| Formula | Space group | Theory | Vibrational free energy (50 K) [meV/atom] | Vibrational free energy (100 K) [meV/atom] | Vibrational free energy (200 K) [meV/atom] | Vibrational free energy (298 K) [meV/atom] | Vibrational free energy (600 K) [meV/atom] | Vibrational free energy (1000 K) [meV/atom] |
|---|---|---|---|---|---|---|---|---|
| Bi3Ca5F | I4/mcm | r2SCAN+rVV10 | 25 | 19 | -6 | -42 | -195 | -459 |